1. Ti<sub>2</sub>CoCu (P4/mmm): DFT (PBEsol) unit cell volume 53.19 Å³, number of atoms in the cell 4
2. TaO<sub>2</sub>(NO<sub>3</sub>) (Cmcm): r²SCAN+rVV10 unit cell volume (Z = 4) 367.4 Å³
3. GaSc<sub>3</sub>O<sub>6</sub> (R3): optB88-vdW unit cell volume (hexagonal axes, 30 atoms) 341.7 Å³, volume per atom 11.39 Å³
4. L12-ordered Mn<sub>3</sub>Ir: r²SCAN0 unit cell volume (4 atoms) 60.48 Å³
5. Ga2NP (P1): DFT (PBEsol) (remark: doubtful: it relaxed to a cell whose proportions differ from the given one's by over 8%) unit cell volume (Z = 2) 122.0 Å³
6. NbCuRhAl (P4mm): r2SCAN meta-GGA unit cell volume (Z = 1) 56.64 Å³, volume per atom 14.16 Å³
7. WH (P63/mmc): DFT-LDA unit cell volume 34.50 Å³, number of formula units Z 2
8. rock-salt sodium hydride: PET-OMAD-S (machine-learned potential) unit cell volume (8 atoms) 110.3 Å³, volume per atom 13.79 Å³
9. Pt<sub>2</sub>LiZn (P4/mmm): DFT-LDA unit cell volume 51.06 Å³, number of formula units Z 1
10. CuZr (Cmcm): PET-MAD-S 1.6 (machine-learned potential) unit cell volume (8 atoms) 140.2 Å³
11. KLaHf<sub>2</sub>O<sub>6</sub> (P4/mmm): DFT (PBE) unit cell volume (Z = 1) 140.3 Å³
12. dititanium carbide (Ti<sub>2</sub>C) (P-3m1): revTPSS unit cell volume (3 atoms) 39.11 Å³, volume per atom 13.04 Å³
13. BaFe2P2 (I4/mmm): PET-OMat-S (machine-learned potential) unit cell volume (10 atoms) 181.0 Å³
14. Sn<sub>4</sub>Ge<sub>2</sub>PbSi (Pm): PET-OMAD-S (machine-learned potential) unit cell volume 242.0 Å³, number of atoms in the cell 8, volume per atom 30.25 Å³
15. inverse spinel magnesium gallate (Imma): r²SCAN+U unit cell volume 282.5 Å³, number of atoms in the cell 28, volume per atom 10.09 Å³
16. Li<sub>2</sub>AuF<sub>5</sub> (C2/m): r2SCAN meta-GGA unit cell volume (Z = 4) 463.0 Å³